First-principles data

## monoclinic Al$_5$Cu$_4$Ni (space group C2/m)
isotropic Eliashberg theory in r²SCAN results
superconducting temperature by isotropic Eliashberg theory: 0.0 K

## monoclinic HoK$_3$La$_2$Te$_6$ (space group C2/m)
r²SCAN+rVV10 shifted to the HSE06 gap results
refractive index at 589 nm (perpendicular to the ab plane): 2.55
refractive index at 589 nm (along b): 2.83
refractive index at 589 nm (along a): 2.83

## (11-20) trigonal CuMgS$_2$ surface (space group P3m1), 7.6 Å slab
LDA results
density of states within about 0.2 eV of the Fermi level: 0.557 states/eV per atom

## GdBr2F (space group P63/mmc)
r²SCAN+rVV10 results
mean Bader basin volume (Gd): 15.3 Å³
mean Bader basin volume (Br): 35.3 Å³
mean Bader basin volume (F): 11.1 Å³

## hexagonal AlRuU (space group P-62m)
r²SCAN results
permittivity at 633 nm (ε1): 4.9
permittivity at 633 nm (ε2): 27

## ZrCuIn2 (space group P4/mmm)
PBEsol results
energy of formation: -0.3 eV/atom

## trigonal Al$_4$Ga$_2$P$_3$Sb$_3$ (space group P3m1), at the lattice parameters of Ga$_2$Al$_4$P$_3$As$_3$
HLE17 results
computed band gap: 0.2 eV

## MnRhAs (space group P4/nmm)
r²SCAN with spin–orbit coupling results
magnetic anisotropy constant: -2.43 MJ/m³
magnetic anisotropy energy: -0.64 meV per magnetic atom